Calculated properties

We ran r²SCAN with HSE06 band edges on N-site Si (Si_N) in pyrite-type GeN₂ and found that its zero-phonon line for electron capture in charge state 0 is 2.77 eV, its lattice reorganization energy λ (e⁻ capture, initial q = 0) is 0.34 eV, its average vibrational quantum for electron capture by a centre of charge 0 is 79 meV, its lower bound on the Huang–Rhys factor S for electron capture in charge state 0 is 4.3, its classical energy barrier to non-radiative electron capture by the defect in charge state 0 is 4.39 eV and its peak photon energy emitted if electron capture by the 0 charge state is radiative is 2.43 eV.
When Ta-site Co (Co_Ta) in monoclinic lanthanum orthotantalate (No. 14) is calculated with r²SCAN with HSE06 band edges, the E_ZPL (hole capture, initial charge -3) is 2.85 eV, the relaxation energy for hole capture in charge state -3 is 0.87 eV, the ⟨ħω⟩ (h⁺ capture, initial q = -3) is 67 meV, the lower-bound estimate of the Huang–Rhys parameter S for hole trapping in charge state -3 is 13.1, the ΔEb (classical, nonradiative hole capture, q = -3) is 1.12 eV and the vertical emission energy for radiative hole capture by the -3 state is 1.97 eV.
When an O vacancy (V_O) in O6 Pd1 Sr3 Zn1 (No. 167) is calculated with r²SCAN with HSE06 band edges, the zero-phonon line for electron capture in charge state +1 is 2.08 eV, the lattice reorganization energy λ (e⁻ capture, initial q = +1) is 0.88 eV, the average vibrational quantum for electron capture by a centre of charge +1 is 46 meV, the lower bound on the Huang–Rhys factor S for electron capture in charge state +1 is 19.2, the classical energy barrier to non-radiative electron capture by the defect in charge state +1 is 0.41 eV and the peak photon energy emitted if electron capture by the +1 charge state is radiative is 1.20 eV.
When an O vacancy (V_O) in Hf1 Mg1 Mo1 O6 (No. 102) (4c site (0.21, 0.21, 0.17)) is calculated with r²SCAN with HSE06 band edges (remark: further charges may be stable), the E_ZPL (hole capture, initial charge +1) is 2.20 eV, the relaxation energy for hole capture in charge state +1 is 0.88 eV, the ⟨ħω⟩ (h⁺ capture, initial q = +1) is 80 meV, the lower-bound estimate of the Huang–Rhys parameter S for hole trapping in charge state +1 is 11.1, the ΔEb (classical, nonradiative hole capture, q = +1) is 0.49 eV and the vertical emission energy for radiative hole capture by the +1 state is 1.31 eV.
We ran r²SCAN with HSE06 band edges on a Ge self-interstitial (Geᵢ) in Ca1 Ge4 O9 (No. 5) and found that its zero-phonon line for electron capture in charge state +4 is 3.28 eV and its lattice reorganization energy λ (e⁻ capture, initial q = +4) is 2.56 eV.
We ran r²SCAN with HSE06 band edges on a Mg vacancy (V_Mg) in B2 Ba2 Mg1 O6 (No. 166) and found that its zero-phonon line for electron capture in charge state -1 is 5.22 eV, its lattice reorganization energy λ (e⁻ capture, initial q = -1) is 1.25 eV, its average vibrational quantum for electron capture by a centre of charge -1 is 81 meV, its classical energy barrier to non-radiative electron capture by the defect in charge state -1 is 3.15 eV, its peak photon energy emitted if electron capture by the -1 charge state is radiative is 3.97 eV and its emission FWHM at room temperature for electron capture in charge state -1 is 0.78 eV.
When an In-on-Sn antisite (In_Sn) in In2 O5 Sn1 (No. 63) is calculated with r²SCAN with HSE06 band edges, the zero-phonon line for electron capture in charge state 0 is 1.65 eV, the lattice reorganization energy λ (e⁻ capture, initial q = 0) is 1.00 eV, the average vibrational quantum for electron capture by a centre of charge 0 is 45 meV, the lower bound on the Huang–Rhys factor S for electron capture in charge state 0 is 22.2, the classical energy barrier to non-radiative electron capture by the defect in charge state 0 is 0.10 eV and the peak photon energy emitted if electron capture by the 0 charge state is radiative is 0.65 eV.
We ran r²SCAN with HSE06 band edges on Tb-site Zr (Zr_Tb) in Ho3 S6 Tb1 (No. 11) (remark: further charges may be stable) and found that its E_ZPL (hole capture, initial charge 0) is 1.49 eV, its relaxation energy for hole capture in charge state 0 is 0.30 eV, its ⟨ħω⟩ (h⁺ capture, initial q = 0) is 30 meV, its lower-bound estimate of the Huang–Rhys parameter S for hole trapping in charge state 0 is 10.1, its ΔEb (classical, nonradiative hole capture, q = 0) is 1.18 eV and its vertical emission energy for radiative hole capture by the 0 state is 1.19 eV.
We ran r²SCAN with HSE06 band edges on a Ga vacancy (V_Ga) in zinc-blende gallium monophosphide (No. 216) (remark: further charges may be stable) and found that its E_ZPL (hole capture, initial charge 0) is 1.20 eV, its relaxation energy for hole capture in charge state 0 is 0.34 eV, its ⟨ħω⟩ (h⁺ capture, initial q = 0) is 24 meV, its lower-bound estimate of the Huang–Rhys parameter S for hole trapping in charge state 0 is 13.9, its ΔEb (classical, nonradiative hole capture, q = 0) is 0.55 eV and its vertical emission energy for radiative hole capture by the 0 state is 0.86 eV.
We ran r²SCAN+rVV10 with HSE06 band edges on Mg-site Ni (Ni_Mg) in Ag1 Ga1 Mg2 Te4 (No. 121) and found that its E_ZPL (hole capture, initial charge -1) is 1.33 eV, its relaxation energy for hole capture in charge state -1 is 0.14 eV, its ⟨ħω⟩ (h⁺ capture, initial q = -1) is 19 meV, its lower-bound estimate of the Huang–Rhys parameter S for hole trapping in charge state -1 is 7.2, its ΔEb (classical, nonradiative hole capture, q = -1) is 2.54 eV and its vertical emission energy for radiative hole capture by the -1 state is 1.19 eV.
We ran r²SCAN with HSE06 band edges on F on Se's site in Cu3NbSe2S2 (Cmm2) and found that its E_ZPL (hole capture, initial charge 0) is 1.52 eV, its relaxation energy for hole capture in charge state 0 is 0.27 eV, its ⟨ħω⟩ (h⁺ capture, initial q = 0) is 28 meV, its lower-bound estimate of the Huang–Rhys parameter S for hole trapping in charge state 0 is 9.6, its ΔEb (classical, nonradiative hole capture, q = 0) is 1.45 eV and its vertical emission energy for radiative hole capture by the 0 state is 1.25 eV.